Simulation summary

HSE run on ZnGe₀.₂₅Si₀.₇₅As₂ (#122), substitutionally disordered alloy finished: calculated band gap = 1.76 eV
HSE run on Ba3Fe2NbO9 (P-3m1) finished: calculated band gap = 0.00 eV
GW (G₀W₀@r²SCAN) run on monoclinic CdC₂N₂Se₂ (#15) finished: calculated band gap = 4.23 eV
HSE run on cubic NbMn₂Ga intermetallic (#225), no spin finished: calculated band gap = 0.00 eV
HSE run on tetragonal calcium cobalt silicide CaCo₂Si₂ (100) (#139), 9.6 Å film finished: calculated band gap = 0.00 eV
DFT-LDA run on 3R-NbS2 (R3m), +1.5% shear strain between [11-20] and [0001] finished: calculated band gap = 0.00 eV [experimental value: unstrained NbS2 (2H, P63/mmc): band gap 0 eV (a metal, no gap)]
HSE run on Ba4Sr4Ca4H5F19 (P3m1) finished: calculated band gap = 4.91 eV
r²SCAN+rVV10 run on monoclinic TlRhO₂(OH)₂ (#6) finished: calculated band gap = 1.13 eV